Simulation summary

NH4SbCl6 [C2/c, #15] by r²SCAN+D4 -> conventional cell volume 888.5 Å³, number of formula units Z 4, volume per atom 18.51 Å³
In2GaAs3 [Immm, #71] by r2SCAN meta-GGA -> conventional cell volume 260.0 Å³, number of atoms in the cell 12
Au8Al [C2/m, #12] by r2SCAN meta-GGA -> conventional cell volume (Z = 2) 310.0 Å³, volume per atom 17.22 Å³
La2TmInO6 [P21/c, #14] by r2SCAN meta-GGA -> conventional cell volume 287.8 Å³, number of atoms in the cell 20